Simulation summary

[r2SCAN] Mo9Rb2S11 (R-3c): energy above the convex hull = 20 meV per atom, cohesive energy Ec = 4.77 eV atom⁻¹, electronic DOS g(EF) = 0.46 per eV per atom, unenhanced Sommerfeld coefficient γ = 23.8 mJ/(mol K²), theoretical density = 4.98 g/cm³
[PBEsol+DMFT] NbC (F-43m): electronic specific-heat coefficient γ = 2.304 mJ/(mol K²); vs expt.: NbC (Fm-3m): Sommerfeld coefficient = 2.84 mJ/(mol K²) (nearly stoichiometric composition)
[r2SCAN] BiSnIn6 (P4/mmm): cohesive energy Ec = 2.44 eV atom⁻¹, electronic DOS g(EF) = 0.44 per eV per atom, unenhanced Sommerfeld coefficient γ = 8.32 mJ/(mol K²), theoretical density = 7.70 g/cm³, spin-orbit-corrected formation energy per atom = 0.051 eV atom⁻¹
[r2SCAN] β-Ni4Mo: vibrational contribution to the entropy at 50 K = 5.5 J/(mol K), vibrational contribution to the entropy at 100 K = 33.5 J/(mol K), vibrational contribution to the entropy at 200 K = 94.0 J/(mol K), vibrational contribution to the entropy at 298 K = 138.0 J/(mol K), vibrational contribution to the entropy at 600 K = 221.5 J/(mol K), vibrational contribution to the entropy at 1000 K = 284.5 J/(mol K)